{"formula": "trigonal ReMoWS₉", "sg": "P3m1, no. 156", "xc": "DFT-r2SCAN", "cell volume V [Å³]": 324.0, "number of formula units Z": 1, "volume per atom [Å³]": 27.00}
{"formula": "trigonal RhCu₂", "sg": "P-3m1, no. 164", "xc": "r2SCAN+rVV10", "cell volume [Å³]": 36.81, "number of formula units Z": 1, "volume per atom [Å³]": 12.27}
{"formula": "beta-HgS", "sg": "F-43m, no. 216", "xc": "SCAN+rVV10", "cell volume [Å³]": 203.9, "number of atoms in the cell": 8}
{"formula": "MnSiO₃ clinopyroxene", "xc": "SCAN", "unit-cell volume (Z = 8) [Å³]": 459.2}